Computed values

Cs2Ta3Cl9 (C2/m) by r²SCAN+rVV10 → unit cell volume (Z = 4) 1545 Å³
tetragonal Sr2MgAg2 (P4/mbm, #127) by r2SCAN → unit cell volume (Z = 2) 297.6 Å³
hexagonal AgBaAs (P-6m2, #187) by LDA → unit cell volume 78.33 Å³, number of formula units Z 1
orthorhombic HfZr2Ti3Nb3Pd3 (Cmm2, #35) by optPBE-vdW → unit cell volume 433.4 Å³, number of formula units Z 2, volume per atom 18.06 Å³